PBE+D3(BJ) gives an ultrathin sheet of Sb4S5Se (Cm, No. 8) (2-layer) (remark: doubtful) an E_vac − E_CBM of 4.88 eV.

PBE predicts that the TaVO5(100) surface (Pmn21, No. 31) (t_film = 5.6 Å) has an E_vac − E_CBM of 4.80 eV.

HSE06 gives the (11-20) surface of TlAlPAs (P3m1) (10.3 Å film) an E_vac − E_CBM of 4.10 eV.

LDA predicts that the Ba2OS(11-20) surface (P3m1, No. 156) (t_film = 9.2 Å) has an E_vac − E_CBM of 2.12 eV.

PBE0@PBE predicts that an ultrathin sheet of Sb2S3 (Pnma, No. 62) (2-layer) has an E_vac − E_CBM of 3.63 eV.

r2SCAN+D4 gives an ultrathin sheet of InGaSe2 (P3m1, No. 156) (2-layer) (remark: doubtful) an E_vac − E_CBM of 4.59 eV.

PBE0@PBE gives the (0001) surface of alpha-quartz SiO2 (P3221) (5.5 Å film) an E_vac − E_CBM of 3.85 eV. In experiments on SiO2 (amorphous), the surface electron affinity is 0.9 eV (298 K).

SCAN predicts that an ultrathin sheet of GeTe has an E_vac − E_CBM of 3.51 eV.

HSE06@PBE predicts that the (101) surface of defect stannite ZnIn2Se4 (I-42m) (5.2 Å film) has an E_vac − E_CBM of 4.64 eV.

PBE gives the wurtzite MgTe(10-10) surface (t_film = 12.0 Å) an E_vac − E_CBM of 3.40 eV.

PBE gives a sheet of AlPN2 (-0.8% biaxial strain in its plane) an E_vac − E_CBM of 4.34 eV.

PBEsol gives the YScIn2N4(010) surface (C2/m, No. 12) (t_film = 6.7 Å) an E_vac − E_CBM of 3.78 eV.

PBEsol gives the NaBiSe2(11-20) surface (R3m, No. 160) (t_film = 7.4 Å) an E_vac − E_CBM of 3.67 eV.

PBEsol predicts that a (110) film of GaAlN2 (about 8 Å thick ({100} on the underlying cubic axes)) has an E_vac − E_CBM of 3.42 eV.

PBE predicts that the (111) surface of cubic diamond (C) (slab thickness 16.5 Å, H-passivated) has an E_vac − E_CBM of 0.83 eV.

PBEsol predicts that the alpha-quartz GeO2(0001) surface (t_film = 7.6 Å) has an E_vac − E_CBM of 5.56 eV.

r²SCAN gives an ultrathin sheet of SnS an E_vac − E_CBM of 3.63 eV.

PBEsol predicts that the lonsdaleite Ge(10-10) surface (slab thickness 10.4 Å, H-passivated) has an E_vac − E_CBM of 3.59 eV.

LDA predicts that a sheet of WMoS4 (Pmmn) (1 layer) has an E_vac − E_CBM of 4.19 eV.

HSE06 predicts that the Ba2S3(110) surface (I41md, No. 109) (t_film = 6.2 Å) has an E_vac − E_CBM of 1.85 eV.

LDA gives the Ga2Al2PAs3(11-20) surface (R3m, No. 160) (t_film = 9.8 Å) an E_vac − E_CBM of 4.69 eV.

PW91 predicts that the zinc-blende GaSb(110) surface (F-43m, No. 216) (t_film = 13.2 Å) has an E_vac − E_CBM of 3.94 eV. Experimentally, the (110) surface of GaSb (F-43m) has a surface electron affinity of 4.06 eV (single crystal, (110) face, photoelectric threshold minus gap).

HSE06@PBE gives an ultrathin sheet of HfSSe (P21/m, No. 11) (3-layer) an E_vac − E_CBM of 4.71 eV.

HSE06 gives the LaYO3(11-20) surface (P-3m1, No. 164) (t_film = 7.5 Å) an E_vac − E_CBM of 1.07 eV.

PBE gives the (11-20) surface of CdHgSe2 (P3m1) (4.3 Å film) an E_vac − E_CBM of 3.62 eV.

PBE+D3 gives the (010) surface of Ca2PbO4 (Pbam) (14.9 Å film) an E_vac − E_CBM of 3.41 eV.

PBEsol gives the Mg2Pt3O8(0001) surface (R-3m, No. 166) (t_film = 14.5 Å) an E_vac − E_CBM of 5.41 eV.

LDA predicts that an ultrathin sheet of 2H-WSSe (P63mc, No. 186) (1-layer slab) (remark: doubtful) has an E_vac − E_CBM of 4.19 eV.

PBE gives the NbP(110) surface (I41md, No. 109) (t_film = 8.2 Å) an E_vac − E_CBM of 3.91 eV.

PBEsol predicts that the Si5CGe4(100) surface (Imm2, No. 44) (t_film = 3.7 Å) has an E_vac − E_CBM of 4.37 eV.

LDA predicts that the β-Si3N4(0001) surface (P63/m, No. 176) (t_film = 4.4 Å) has an E_vac − E_CBM of 4.78 eV. Experimentally, Si3N4 (amorphous) has a surface electron affinity of 2.1 eV.

r²SCAN predicts that an ultrathin sheet of hexagonal GeSb2Te4 (R-3m, No. 166) (2-layer) has an E_vac − E_CBM of 4.18 eV.